Simulation summary

Calculations on V4MoMn [#123] with DFT (r2SCAN) yield an adhesion energy per unit area on MgO(001) from r2SCAN DFT of 2.13 J m⁻² and a r2SCAN adhesion-to-cohesion ratio on the (001) surface of MgO of 0.41.